According to r²SCAN+U, VSb2O5 in Pnma has a 2p orbital population per O atom (occupied states) of 4.9 and an occupied O 2p band centre relative to the VBM of -4.03 eV. According to rSCAN, AgCoF6Rh in #149 has a highest spin magnetic moment among all atomic sites of 2.679 Bohr magnetons. According to DFT (r2SCAN), Sc2CoIn in P4/mmm (-1.5% biaxial strain in the (100) plane) has a unit cell dimension c of 6.998 Å, a D_calc of 5.844 g/cm3, an average nearest-neighbor distance of 2.830 Å, a shortest bond length from Sc to its first coordination sphere of 2.752 Å, a longest center-to-vertex distance in the Sc coordination polyhedron of 3.316 Å and a relative change in the (100) interplanar spacing of 1.172 %. At the DFT (LDA) level, the CrIr2Rh(010) surface in #40 (9.3 Å film) shows a density of states N(E) averaged over approximately E_F ± 0.2 eV of 1.270 states/eV per atom, a DOS spin polarization near E_F of 33.55 % and a highest spin magnetic moment among all atomic sites of 1.761 Bohr magnetons. At the HSE06 + spin-orbit coupling level, Li3NaSi6 in #62 shows a Seebeck coefficient S of the undoped material at 300 K of 169 μV K⁻¹ and a Seebeck coefficient S of the undoped material at 600 K of 53 μV K⁻¹. According to r²SCAN with HSE06 band edges, interstitial Sc in zircon-type ScVO4 in I41/amd (remark: further charges may be stable) has a (3+/2+) charge transition level above the VBM of 2.76 eV, a (3+/2+) charge transition level below the CBM of 1.40 eV and a (2+/1+) charge transition level above the VBM of 3.15 eV. At the DFT (r2SCAN) level, F6KScTl2 in #225 shows a D_calc of 5.53 g/cm3, a signed distance to the hull of all other phases (positive above) of 21 meV per atom and a cohesive energy of 4.52 eV/atom. According to DFT (r2SCAN), HfNbTa in #107 has a density of states at the Fermi level with spin-orbit coupling of 1.27 per eV per atom and a cohesive energy E_c including the spin-orbit interaction of 6.56 eV/atom. According to DFT (r2SCAN), Co2In5Ti2Zr2 in #10 has an elastic stiffness C46 of 2.9 GPa. According to r²SCAN+rVV10, amorphous titanium aluminum hafnium oxide (Ti0.48Al0.4Hf0.12O1.8) (remark: a learned potential made the glass; this method failed its lab check; its conductivities tend to be low) has a thermal conductivity at 300 K from Allen-Feldman theory of 1.15 W/mK and a thermal diffusivity at 300 K of 0.449 mm²/s. At the WC level, BaMgPH in P63mc (-2% biaxial strain in the (0001) plane) shows a computed direct band gap of 1.483 eV. According to DFT (r2SCAN), AuLaOSe in #67 has an elastic stiffness C44 of 18.4 GPa, an elastic stiffness C55 of 46.8 GPa and an elastic stiffness C66 of 37.0 GPa. At the r²SCAN+rVV10 level, a MgBr2(0001)/BiOI(001) stack shows a work of separation of 0.171 J/m², a shortest nearest-neighbor distance across the interface of 3.81 Å and an interface dipole Δ of -0.0423 eV. According to DFT (r2SCAN), the Co2SiTi(110) surface in #225 has a work function Φ of 4.37 eV. According to rev-vdW-DF2, C2H9N5S7 in #2 has a hole conductivity effective mass (directional harmonic mean) of 2.783 m₀. According to DFT (r2SCAN), Cu5Ge in #155 has an enthalpy of formation of 0.01 eV/atom.